Calculated properties

crystal & space group & functional & result \\
\hline
Ni₃Cu₃Zn₂ & Pmmm & DFT-r2SCAN & stiffness coefficient c11 226 GPa; stiffness coefficient c12 136 GPa; stiffness coefficient c13 162 GPa; stiffness coefficient c22 232 GPa; stiffness coefficient c23 153 GPa; stiffness coefficient c33 208 GPa \\
C₁₂H₂₄N₂O₆S₂V & P1 & r2SCAN+rVV10 & stiffness coefficient c24 -1.1 GPa; stiffness coefficient c25 1.9 GPa; stiffness coefficient c26 1.8 GPa; stiffness coefficient c34 1.9 GPa; stiffness coefficient c35 1.7 GPa; stiffness coefficient c36 -0.6 GPa \\